1. tetragonal AuKSe2 in P4/mbm, biaxial ε∥ = -1%, (100) plane: DFT (PBEsol) (remark: doubtful) static dielectric constant ε0 11.1
2. R-Nb2O5 in C2/m, +1.8% shear strain between [010] and [001]: DFT (PBEsol) static dielectric constant ε0 24.7; vs measured: unstrained Nb2O5 (amorphous): static permittivity 40